Q: What does HSE give for Cu2GaAlO4 (I-4)?
A: The unit cell volume is 183.4 Å³ and the number of formula units Z is 2.

Q: What does GGA-PBEsol give for Ni9In2GaN3 (P-3m1)?
A: The volume of the unit cell is 163.5 Å³ and the number of atoms in the cell is 15.

Task: estimate the r²SCAN result for Li2SrMgSb2 (P3m1).
Answer: unit cell volume (Z = 1) 152.0 Å³ and volume per atom 25.34 Å³

Task: estimate the r²SCAN result for Co6NiGe4 (P3m1) (remark: doubtful).
Answer: volume of the conventional unit cell 135.0 Å³ and number of atoms in the cell 11